First-principles data

compound	symmetry	theory	remark	result
Sc8RuZn2	C2/m	r²SCAN	-	elastic constant (C46) 1.9 GPa
Al2Ag4Sc3	C2/m, #12	r²SCAN	-	elastic constant (C44) 40.7 GPa; elastic constant (C55) 40.5 GPa; elastic constant (C66) 43.7 GPa; elastic constant (C15) -24.7 GPa; elastic constant (C25) -8.4 GPa; elastic constant (C35) -17.3 GPa
Tb2Ni2In	P4/mbm	r²SCAN	-	elastic constant (C11) 130 GPa; elastic constant (C12) 68.5 GPa; elastic constant (C13) 69.8 GPa; elastic constant (C33) 118 GPa; elastic constant (C44) 51.1 GPa; elastic constant (C66) 45.7 GPa
Pt6Rh2Ru	C2/m, #12	r²SCAN	-	elastic constant (C44) 124 GPa; elastic constant (C55) 93.7 GPa; elastic constant (C66) 116 GPa; elastic constant (C15) 20.4 GPa; elastic constant (C25) -0.1 GPa; elastic constant (C35) -23.2 GPa
BaMgVF7	P21/c	r²SCAN+U	-	elastic constant (C11) 89.0 GPa; elastic constant (C12) 46.9 GPa; elastic constant (C13) 41.5 GPa; elastic constant (C22) 99.3 GPa; elastic constant (C23) 36.8 GPa; elastic constant (C33) 126 GPa
SnLa3O	Cmmm, #65	r²SCAN+rVV10	-	elastic constant (C44) 30.4 GPa; elastic constant (C55) 33.1 GPa; elastic constant (C66) 25.2 GPa
SnIn3Ba2	Cm, #8	r²SCAN	-	elastic constant (C44) 25.7 GPa; elastic constant (C55) 15.3 GPa; elastic constant (C66) 21.6 GPa; elastic constant (C15) -7.2 GPa; elastic constant (C25) 8.0 GPa; elastic constant (C35) -7.0 GPa
platinum diantimonide (PtSb2)	Pnnm, #58	r²SCAN	-	elastic constant (C11) 153 GPa; elastic constant (C12) 69.3 GPa; elastic constant (C13) 96.7 GPa; elastic constant (C22) 234 GPa; elastic constant (C23) 53.2 GPa; elastic constant (C33) 186 GPa
ZnCu2Pd3	P-3m1, #164	r²SCAN	-	elastic constant (C11) 279 GPa; elastic constant (C12) 128 GPa; elastic constant (C13) 104 GPa; elastic constant (C33) 304 GPa; elastic constant (C44) 50.9 GPa; elastic constant (C14) 33.9 GPa
PtGeS4	P2/m	r²SCAN+rVV10	-	elastic constant (C46) -4.1 GPa
CrV3	Immm, #71	r²SCAN	elastically unstable	elastic constant (C11) 331 GPa; elastic constant (C12) 158 GPa; elastic constant (C13) 146 GPa; elastic constant (C22) 255 GPa; elastic constant (C23) 214 GPa; elastic constant (C33) 285 GPa
TaNi4Pd	F-43m	r²SCAN	-	elastic constant (C11) 387 GPa; elastic constant (C12) 171 GPa; elastic constant (C44) 126 GPa
Pt3Pr2Si5	Ibam, #72	r²SCAN	-	elastic constant (C44) 84.6 GPa; elastic constant (C55) 65.8 GPa; elastic constant (C66) 91.4 GPa
ordered Ba0.5Sr0.5Te	R-3m, #166	r²SCAN+rVV10	-	elastic constant (C11) 60.0 GPa; elastic constant (C12) 17.7 GPa; elastic constant (C13) 25.3 GPa; elastic constant (C33) 53.3 GPa; elastic constant (C44) 29.2 GPa; elastic constant (C14) 10.8 GPa
La6Ru2RhAu	R3	r²SCAN	-	elastic constant (C11) 58.1 GPa; elastic constant (C12) 33.4 GPa; elastic constant (C13) 28.0 GPa; elastic constant (C44) 18.4 GPa; elastic constant (C14) -1.0 GPa
Cd2OS	Cmc21, #36	r²SCAN	-	elastic constant (C44) 21.0 GPa; elastic constant (C55) 19.7 GPa; elastic constant (C66) 5.2 GPa